tetragonal NaYCu2O4 (space group P4/mmm, #123)
functional: r2SCAN, harmonic, at constant volume
harmonic heat capacity at 298 K by r2SCAN: 165.6 J/(mol K)

cubic CaRhH3 (space group Pm-3m, #221)
functional: r2SCAN, harmonic, at constant volume
harmonic heat capacity at 298 K by r2SCAN: 67.0 J/(mol K)

NaBaSi2O6 (space group Fm-3m)
functional: r2SCAN, harmonic, at constant volume
harmonic heat capacity at 298 K by r2SCAN: 194 J/(mol K)

orthorhombic Co2NiBe3 (space group Cmcm, #63), element: Ni
functional: r2SCAN, harmonic, at constant volume
harmonic heat capacity at 298 K by r2SCAN: 113.4 J/(mol K)

tetragonal ScCo2Si2 (space group I4/mmm, #139), element: Sc
functional: r2SCAN+rVV10, harmonic, at constant volume
harmonic heat capacity at 298 K by r2SCAN: 105.0 J/(mol K)

KLuP2S6 (space group P312)
functional: r2SCAN, harmonic, at constant volume
harmonic heat capacity at 298 K by r2SCAN: 215 J/(mol K)

Sr2BeN2 (space group I4/mmm)
functional: r2SCAN, harmonic, at constant volume
harmonic heat capacity at 298 K by r2SCAN: 98.0 J/(mol K)

rhombohedral Sr4PtO6 (space group R-3c, #167), element: Sr
functional: r2SCAN, harmonic, at constant volume
harmonic heat capacity at 298 K by r2SCAN: 230 J/(mol K)